{"formula": "MoGeSi (100)", "sg": "P4/nmm, tetragonal", "case": "5.1 Å thick film", "xc": "r2SCAN", "electron work function [eV]": 4.53}
{"formula": "Co2Pt", "sg": "P-3m1, trigonal", "xc": "r2SCAN", "volume per atom [A^3/atom]": 12.6}